DFT results

When Ba6Ti2Nb10Si8O51 in P1, #1 is calculated with r²SCAN, the 3p-projected electron count per Si site in the occupied bands is 0.9, the centre of gravity of the occupied Si 3p states with respect to the top of the valence band is -4.20 eV, the 2p-projected electron count per O site in the occupied bands is 5.0 and the centre of gravity of the occupied O 2p states with respect to the top of the valence band is -2.28 eV. When InNbS2 in P-6m2, #187 is calculated with r²SCAN, the 5s-projected electron count per In site in the occupied bands is 1.5, the occupied In 5s band centre relative to EF is -4.28 eV, the 5p-projected electron count per In site in the occupied bands is 1.3, the 4d-projected electron count per Nb site in the occupied bands is 4.2, the 3p-projected electron count per S site in the occupied bands is 4.4 and the occupied S 3p band centre relative to EF is -3.97 eV. We ran r2SCAN+rVV10 on TlCaZnBr5 in C2/c, #15 and found that its 6s-projected electron count per Tl site in the occupied bands is 2.0, its centre of gravity of the occupied Tl 6s states with respect to the top of the valence band is -3.03 eV, its 6p-projected electron count per Tl site in the occupied bands is 0.8, its 3d-projected electron count per Zn site in the occupied bands is 10, its centre of gravity of the occupied Zn 3d states with respect to the top of the valence band is -5.56 eV and its 4p-projected electron count per Br site in the occupied bands is 5.6. When Mn4SiSb2 in I4/mcm, #140 is calculated with r²SCAN, the 5p-projected electron count per Sb site in the occupied bands is 3.8 and the occupied Sb 5p band centre relative to EF is -3.53 eV. When Sc5Ru4Sn in P4/mmm, #123 is calculated with r²SCAN, the 3d-projected electron count per Sc site in the occupied bands is 1.8, the occupied Sc 3d band centre relative to EF is -1.88 eV, the 4d-projected electron count per Ru site in the occupied bands is 7.5, the occupied Ru 4d band centre relative to EF is -1.77 eV, the 5s-projected electron count per Sn site in the occupied bands is 1.4 and the occupied Sn 5s band centre relative to EF is -7.86 eV. We ran r²SCAN on ordered Hf0.5Ti2.5In in I4/mmm, #139 and found that its 5p-projected electron count per In site in the occupied bands is 2.6 and its occupied In 5p band centre relative to EF is -2.55 eV. When barium cuprate (BaCuO2) in C2/m, #12 is calculated with r2SCAN+U, the 5p-projected electron count per Ba site in the occupied bands is 5.9, the centre of gravity of the occupied Ba 5p states with respect to the top of the valence band is -10.72 eV, the 3d-projected electron count per Cu site in the occupied bands is 9.3, the centre of gravity of the occupied Cu 3d states with respect to the top of the valence band is -3.53 eV, the 2p-projected electron count per O site in the occupied bands is 5.2 and the centre of gravity of the occupied O 2p states with respect to the top of the valence band is -2.07 eV. When Ca2Ni9Ga in Cmmm, #65 is calculated with r²SCAN, the 3d-projected electron count per Ni site in the occupied bands is 8.9, the occupied Ni 3d band centre relative to EF is -1.81 eV, the 4s-projected electron count per Ga site in the occupied bands is 1.4, the occupied Ga 4s band centre relative to EF is -7.23 eV, the 4p-projected electron count per Ga site in the occupied bands is 2.7 and the occupied Ga 4p band centre relative to EF is -3.47 eV. When Na2InO2F in Pmmn is calculated with r²SCAN, the 5s-projected electron count per In site in the occupied bands is 0.6, the centre of gravity of the occupied In 5s states with respect to the top of the valence band is -4.40 eV, the 5p-projected electron count per In site in the occupied bands is 0.8, the centre of gravity of the occupied In 5p states with respect to the top of the valence band is -2.63 eV, the 2p-projected electron count per O site in the occupied bands is 5.1 and the centre of gravity of the occupied O 2p states with respect to the top of the valence band is -1.56 eV. We ran r²SCAN on Y7Sn3C2 in I4/mmm, #139 and found that its 4d-projected electron count per Y site in the occupied bands is 1.9, its 5s-projected electron count per Sn site in the occupied bands is 1.4, its occupied Sn 5s band centre relative to EF is -7.59 eV, its 5p-projected electron count per Sn site in the occupied bands is 3.3, its occupied Sn 5p band centre relative to EF is -2.18 eV and its 2p-projected electron count per C site in the occupied bands is 3.3. We ran r2SCAN+U+rVV10 on HgFe2Cl6 in P2_1/c, #14 and found that its 5d-projected electron count per Hg site in the occupied bands is 9.9, its centre of gravity of the occupied Hg 5d states with respect to the top of the valence band is -5.83 eV, its 3d-projected electron count per Fe site in the occupied bands is 6.0, its centre of gravity of the occupied Fe 3d states with respect to the top of the valence band is -4.85 eV, its 3p-projected electron count per Cl site in the occupied bands is 5.6 and its centre of gravity of the occupied Cl 3p states with respect to the top of the valence band is -2.53 eV. When LaYMg in I4mm is calculated with r²SCAN, the 5d-projected electron count per La site in the occupied bands is 2.6, the occupied La 5d band centre relative to EF is -0.98 eV, the 4f-projected electron count per La site in the occupied bands is 0.1, the occupied La 4f band centre relative to EF is -0.56 eV, the 4d-projected electron count per Y site in the occupied bands is 2.2 and the occupied Y 4d band centre relative to EF is -0.91 eV.